r2SCAN meta-GGA gives LaHfSbO6 (P312, trigonal) a CV at 50 K of 33.3 J/(mol K), a CV at 100 K of 75.6 J/(mol K), a CV at 200 K of 137.7 J/(mol K), a CV at 298 K of 172.8 J/(mol K), a CV at 600 K of 208.8 J/(mol K) and a CV at 1000 K of 218.7 J/(mol K).